Simulation summary

Q: What does LDA against the same mixture give for RhIr<sub>3</sub>B (#156) (compare: mixture)?
A: The E(compound) − E(competing-phase mixture) in DFT-LDA is 64 meV atom⁻¹.

Task: estimate the LDA against the same mixture result for BaMo<sub>3</sub>O<sub>3</sub>N<sub>2</sub> (#115) (compare: mixture).
Answer: E(compound) − E(competing-phase mixture) in DFT-LDA 53 meV atom⁻¹